DFT results

Calculations on a film of cubic CaO(100) on bixbyite Lu2O3(100) with r2SCAN+rVV10 with HSE06 band edges yield a valence band lineup (film measured from the substrate) of 0.175 eV and a conduction band lineup (film measured from the substrate) of -0.229 eV.
Calculations on a film of cubic CeO2(111) on rhombohedral MoS2(0001) with r2SCAN+rVV10 with HSE06 band edges yield a valence band lineup (film measured from the substrate) of -1.79 eV and a conduction band lineup (film measured from the substrate) of 0.277 eV.
With r2SCAN+rVV10 with HSE06 band edges, we obtain for a film of monoclinic ScAl3N4(010) [wurtzite (11-20)] on orthorhombic InGaN2(010) [wurtzite (10-10)] a valence band lineup (film measured from the substrate) of -0.67 eV and a conduction band lineup (film measured from the substrate) of 2.77 eV.
With r2SCAN+rVV10 with HSE06 band edges, we obtain for a film of hexagonal ZnO(0001)A on cubic Si(111), lattice match 2 a valence band lineup (film measured from the substrate) of -1.04 eV and a conduction band lineup (film measured from the substrate) of 0.362 eV. In the lab, the interface of ZnO with Si shows a valence band offset of 3.37 eV (Si's edge is the higher, film, B-doped hydrogenated microcrystalline Si on Al-doped ZnO, corrected for band bending, hard X-ray photoelectron spectroscopy).
With r2SCAN+rVV10 with HSE06 band edges, we obtain for a film of zinc-blende BN(110) on cuprite Cu2O(110) a valence band lineup (film measured from the substrate) of -1.54 eV and a conduction band lineup (film measured from the substrate) of 2.30 eV.
With r2SCAN+rVV10 with HSE06 band edges, we obtain for a film of rhombohedral LaAlO3(0001) on hexagonal WS2(0001) a valence band lineup (film measured from the substrate) of -1.86 eV and a conduction band lineup (film measured from the substrate) of 1.88 eV.
Calculations on a film of cubic RbF(100) on orthorhombic Sb2S3(100) with r2SCAN+rVV10 with HSE06 band edges yield a valence band lineup (film measured from the substrate) of -2.80 eV and a conduction band lineup (film measured from the substrate) of 3.16 eV.
With r2SCAN+rVV10 with HSE06 band edges, we obtain for a film of orthorhombic Si2CN4(100) on rhombohedral GeTe(11-20) a valence band lineup (film measured from the substrate) of -2.12 eV and a conduction band lineup (film measured from the substrate) of 2.94 eV.
Calculations on Ia-3 Sc2O3(110) on P-4m2 AlGaAs2(112) [zincblende (110)] with r2SCAN+rVV10 with HSE06 band edges yield a valence band lineup (film measured from the substrate) of -3.19 eV and a conduction band lineup (film measured from the substrate) of 0.74 eV.
With r2SCAN+rVV10 with HSE06 band edges, we obtain for a film of zinc-blende AgI(100) on anti-Ruddlesden-Popper Na4OI2(001) a valence band lineup (film measured from the substrate) of -0.0991 eV and a conduction band lineup (film measured from the substrate) of -1.55 eV.
With r2SCAN+rVV10 with HSE06 band edges, we obtain for a film of tetragonal CuAlS2(101) on rhombohedral BaTiF6(11-20) a valence band lineup (film measured from the substrate) of 5.36 eV and a conduction band lineup (film measured from the substrate) of 1.86 eV.
Calculations on a film of orthorhombic SrCO3(101) on cubic BeSe(100) with r2SCAN+rVV10 with HSE06 band edges yield a valence band lineup (film measured from the substrate) of -3.36 eV and a conduction band lineup (film measured from the substrate) of -0.29 eV.
With r2SCAN+rVV10 with HSE06 band edges, we obtain for a film of hexagonal InGaO3(11-20) on cubic RuSe2(100) a valence band lineup (film measured from the substrate) of -1.27 eV and a conduction band lineup (film measured from the substrate) of 0.80 eV.
With r2SCAN+rVV10 with HSE06 band edges, we obtain for a film of hexagonal GaS(0001) on InSe(0001) (P6_3/mmc) a valence band lineup (film measured from the substrate) of -0.370 eV and a conduction band lineup (film measured from the substrate) of 0.786 eV.
With r2SCAN+rVV10 with HSE06 band edges, we obtain for a film of tetragonal SrMoO4(001) on anosovite-type Ta3N5(110) a valence band lineup (film measured from the substrate) of -2.75 eV and a conduction band lineup (film measured from the substrate) of 0.200 eV.
With r2SCAN+rVV10 with HSE06 band edges, we obtain for a film of tetragonal BiOBr(001) on tetragonal BaSrTi2O6(110) [perovskite (100)] a valence band lineup (film measured from the substrate) of -1.31 eV.